InAuLi₂ (No. 216) by r2SCAN => photon-energy span of the optically clear window above the lowest-lying plasmon mode 0.00 eV, hyperbolic bandwidth 0.00 eV, CIELAB chroma 17, perceptual lightness L* 94, a* -5, CIELAB b* 16
TaHgS₂ (No. 187) by r2SCAN => photon-energy span of the optically clear window above the lowest-lying plasmon mode 0.54 eV, hyperbolic bandwidth 0.68 eV, CIELAB chroma 6, perceptual lightness L* 66, a* -1, CIELAB b* 6
Hg₄BClF₃ (No. 6) by r2SCAN+rVV10 => photon-energy span of the optically clear window above the lowest-lying plasmon mode 1.28 eV, hyperbolic bandwidth 4.12 eV, CIELAB chroma 1, perceptual lightness L* 73, a* -1, CIELAB b* 0.00
NiSrK₃Ge (No. 129) by r2SCAN => photon-energy span of the optically clear window above the lowest-lying plasmon mode 0.00 eV, hyperbolic bandwidth 0.00 eV, CIELAB chroma 19, perceptual lightness L* 79, a* -2, CIELAB b* 19
YSe2S (Cmcm) by r2SCAN => photon-energy span of the optically clear window above the lowest-lying plasmon mode 0.00 eV, hyperbolic bandwidth 2.56 eV, CIELAB chroma 17, perceptual lightness L* 86, a* -5, CIELAB b* 16
Al₄Pt₂Mg (No. 166) by r2SCAN => photon-energy span of the optically clear window above the lowest-lying plasmon mode 0.00 eV, hyperbolic bandwidth 0.00 eV, CIELAB chroma 24, perceptual lightness L* 57, a* 12, CIELAB b* -21
Ti₂Y₂LiO₅S₂ (No. 71) by r2SCAN => photon-energy span of the optically clear window above the lowest-lying plasmon mode 1.80 eV, hyperbolic bandwidth 0.50 eV, CIELAB chroma 8, perceptual lightness L* 47, a* -1, CIELAB b* -8
CuLiSb (No. 166) by r2SCAN => photon-energy span of the optically clear window above the lowest-lying plasmon mode 0.00 eV, hyperbolic bandwidth 0.00 eV, CIELAB chroma 48, perceptual lightness L* 73, a* 9, CIELAB b* 48
TaHg₂AgF₆ (No. 162) by r2SCAN => photon-energy span of the optically clear window above the lowest-lying plasmon mode 0.37 eV, hyperbolic bandwidth 1.76 eV, CIELAB chroma 3, perceptual lightness L* 74, a* 2, CIELAB b* 2
TiScN₂ (No. 129) by r2SCAN => photon-energy span of the optically clear window above the lowest-lying plasmon mode 0.00 eV, hyperbolic bandwidth 0.40 eV, CIELAB chroma 5, perceptual lightness L* 52, a* 3, CIELAB b* -4
SrZnN (P4/nmm) by r2SCAN => photon-energy span of the optically clear window above the lowest-lying plasmon mode 0.00 eV, hyperbolic bandwidth 0.94 eV, CIELAB chroma 5, perceptual lightness L* 57, a* 2, CIELAB b* -4
CuCaSi (No. 187) by r2SCAN => photon-energy span of the optically clear window above the lowest-lying plasmon mode 0.00 eV, hyperbolic bandwidth 0.17 eV, CIELAB chroma 7, perceptual lightness L* 85, a* -6, CIELAB b* 4
2H-TaS₂ (No. 194) by r2SCAN+rVV10 => photon-energy span of the optically clear window above the lowest-lying plasmon mode 0.68 eV, hyperbolic bandwidth 0.41 eV, CIELAB chroma 4, perceptual lightness L* 59, a* -2, CIELAB b* -3
HfI (P4/nmm) by r2SCAN => photon-energy span of the optically clear window above the lowest-lying plasmon mode 0.00 eV, hyperbolic bandwidth 0.40 eV, CIELAB chroma 6, perceptual lightness L* 62, a* -2, CIELAB b* -6
Li2CdSb (Fm-3m) by r2SCAN => photon-energy span of the optically clear window above the lowest-lying plasmon mode 0.00 eV, hyperbolic bandwidth 0.00 eV, CIELAB chroma 10, perceptual lightness L* 79, a* -8, CIELAB b* -6
KZrS2 (R-3m) by r2SCAN+rVV10 => photon-energy span of the optically clear window above the lowest-lying plasmon mode 0.86 eV, hyperbolic bandwidth 1.18 eV, CIELAB chroma 23, perceptual lightness L* 43, a* 2, CIELAB b* -23
CuBi₂Sr₂O₆ (No. 139) by r2SCAN => photon-energy span of the optically clear window above the lowest-lying plasmon mode 0.71 eV, hyperbolic bandwidth 0.79 eV, CIELAB chroma 9, perceptual lightness L* 51, a* -5, CIELAB b* -7
Mo₂SrO₆ (No. 225) by r2SCAN => photon-energy span of the optically clear window above the lowest-lying plasmon mode 1.24 eV, hyperbolic bandwidth 0.00 eV, CIELAB chroma 81, perceptual lightness L* 64, a* 53, CIELAB b* 61
AuRbC₄ (No. 51) by r2SCAN+rVV10 => photon-energy span of the optically clear window above the lowest-lying plasmon mode 0.00 eV, hyperbolic bandwidth 0.91 eV, CIELAB chroma 4, perceptual lightness L* 57, a* 2, CIELAB b* -3
MgLi₂Ge (No. 225) by r2SCAN => photon-energy span of the optically clear window above the lowest-lying plasmon mode 0.71 eV, hyperbolic bandwidth 0.00 eV, CIELAB chroma 14, perceptual lightness L* 77, a* 0.00, CIELAB b* -14
LiBi (P4/mmm) by r2SCAN+rVV10 => photon-energy span of the optically clear window above the lowest-lying plasmon mode 0.00 eV, hyperbolic bandwidth 1.14 eV, CIELAB chroma 10, perceptual lightness L* 87, a* 9, CIELAB b* 2
TaO₂ (No. 141) by r2SCAN => photon-energy span of the optically clear window above the lowest-lying plasmon mode 1.64 eV, hyperbolic bandwidth 1.47 eV, CIELAB chroma 28, perceptual lightness L* 86, a* -10, CIELAB b* 26
InCaSe₂ (No. 129) by r2SCAN+rVV10 => photon-energy span of the optically clear window above the lowest-lying plasmon mode 0.36 eV, hyperbolic bandwidth 1.44 eV, CIELAB chroma 17, perceptual lightness L* 51, a* -4, CIELAB b* -17
PdBa₂Te₄ (No. 71) by r2SCAN+rVV10 => photon-energy span of the optically clear window above the lowest-lying plasmon mode 0.00 eV, hyperbolic bandwidth 1.56 eV, CIELAB chroma 28, perceptual lightness L* 68, a* 15, CIELAB b* 24